Simulation summary

Within vdW-DF3-opt1, TiZr3 (space group Pm-3m) is found to have a volume of the conventional unit cell of 83.73 Å³ and a number of atoms in the cell of 4.